r2SCAN meta-GGA predicts that Cr₄InGeN₂ in #187 has a states at the Fermi level of 0.39 per eV per atom.
r2SCAN meta-GGA predicts that PdCu₅Au₆ in #71 has a states at the Fermi level of 0.28 per eV per atom.
r2SCAN meta-GGA gives Ca₂Pt₃AlGe₄ in #115 a states at the Fermi level of 0.39 per eV per atom.
r2SCAN meta-GGA predicts that Nb21S8 in I4/m has a states at the Fermi level of 0.57 per eV per atom.
r2SCAN meta-GGA gives ScTaGe in #129 a states at the Fermi level of 0.45 per eV per atom.
r2SCAN+rVV10 gives AgMgSnSe₄ in #74 a states at the Fermi level of 0.35 per eV per atom.
r2SCAN meta-GGA predicts that Sr₉Ge₃N₂ in #164 has a states at the Fermi level of 0.47 per eV per atom.
r2SCAN meta-GGA predicts that Zr₃FeAu in #69 has a states at the Fermi level of 0.89 per eV per atom.